## Y3O3Se [R-3]
r²SCAN results
number of electrons outside the atoms per formula unit: 0.27

## GaInTiZr [P4mm]
HISS results
density of electronic states g(E) within roughly 0.2 eV on either side of the Fermi level: 0.422 states/eV per atom
average Fermi velocity: 5.166 10⁵ m/s

## β-gallium(III) oxide, S-on-O substitution neighboring a Ga vacancy
HSE06 results
remark: S_O–v_Ga(+3) can rearrange into a lower defect; S_O–v_Ga can rearrange into a lower defect; v_Ga(+1) can rearrange into a lower defect; the host may rearrange around v_Ga(+1); v_Ga can rearrange into a lower defect
association energy for ($\mathrm{S_{O}}$-$\mathrm{V_{Ga}}$)[3+] formed from $\mathrm{S_{O}}$[2+] + $\mathrm{V_{Ga}}$[+] (positive if bound): 6.88 eV

## skutterudite IrAs$_3$ (110) deposited on monoclinic As$_2$S$_3$ (010)
r2SCAN+rVV10 with HSE06 band edges results
valence-band edge of the film above that of the substrate: 2.02 eV
conduction-band edge of the film above that of the substrate: 0.04 eV